With r2SCAN with HSE06 band edges, we obtain for the C_O defect in Ti3Ba4O10 (space group Fmm2, No. 42) (site 8d at 0.24 0 0.27) (remark: further charges may be stable) a PL FWHM (300 K, hole capture, initial charge 0) of 0.70 eV.

With r2SCAN with HSE06 band edges, we obtain for the N_O defect in ZnO2 (space group Pa-3, No. 205) an emission FWHM at 300 K for electron capture in charge state 0 of 0.74 eV.

Calculations on the Ga_i defect in Ga7InN8 (space group Cm, No. 8) with r2SCAN with HSE06 band edges yield a PL FWHM (300 K, hole capture, initial charge +2) of 0.51 eV.

Calculations on the Hf_i defect in orthorhombic perovskite HfCaS3 with r2SCAN with HSE06 band edges (remark: further charges may be stable) yield a PL FWHM (300 K, hole capture, initial charge +3) of 0.40 eV.

With r2SCAN with HSE06 band edges, we obtain for the Li_Ca defect in zircon-type CrCaO4 (remark: further charges may be stable) an emission FWHM at 300 K for electron capture in charge state 0 of 0.48 eV.

With r2SCAN with HSE06 band edges, we obtain for the Si_Zr defect in wadeite (ZrK2Si3O9) an emission FWHM at 300 K for electron capture in charge state +1 of 0.95 eV.

Calculations on the As_Al defect in Al2GaAs3 (space group Cc, No. 9) (site 4a at 0.5 0.08 0.5) with r2SCAN with HSE06 band edges yield a PL FWHM (300 K, hole capture, initial charge 0) of 0.20 eV.

Calculations on N on O's site in Sr3ZnPtO6 (space group R-3c) with r2SCAN with HSE06 band edges yield an emission FWHM at 300 K for electron capture in charge state 0 of 0.54 eV.

With r2SCAN with HSE06 band edges, we obtain for the V_Y defect in Sc3YO6 (space group Ia-3, No. 206) an emission FWHM at 300 K for electron capture in charge state -2 of 0.69 eV.

With r2SCAN+rVV10 with HSE06 band edges, we obtain for the V_Mg defect in CdMgTe2 (space group Pmc21, No. 26) (remark: further charges may be stable) an emission FWHM at 300 K for electron capture in charge state -1 of 0.32 eV.

With r2SCAN+rVV10 with HSE06 band edges, we obtain for the Ga_Na defect in GaNa3K6Sb4 (space group P63/mmc, No. 194) (remark: further charges may be stable) an emission FWHM at 300 K for electron capture in charge state +1 of 0.33 eV.

With r2SCAN with HSE06 band edges, we obtain for the O_F defect in BaAsF7 (space group P-1, No. 2) (site 2i at 0.13 0.18 0.58) an emission FWHM at 300 K for electron capture in charge state 0 of 0.91 eV.

With DFT-HSE06, we obtain for the Ru_i defect in B-Ta2O5 (remark: further charges may be stable) an emission FWHM at 300 K for electron capture in charge state +3 of 0.61 eV.

Calculations on the Se_i defect in Cd3Se2S (space group Cc, No. 9) with r2SCAN+rVV10 with HSE06 band edges yield an emission FWHM at 300 K for electron capture in charge state +1 of 0.31 eV.

With r2SCAN with HSE06 band edges, we obtain for the As_Ga defect in Ga27As26N (space group P1, No. 1) (site 1a at 0.26 0.52 0.93) (remark: further charges may be stable) an emission FWHM at 300 K for electron capture in charge state +2 of 0.22 eV.

Calculations on the P_S defect in ZrS2 (space group P63mc, No. 186) (site 2b at 1/3 2/3 0.38) with r2SCAN+rVV10 with HSE06 band edges yield an emission FWHM at 300 K for electron capture in charge state 0 of 0.39 eV.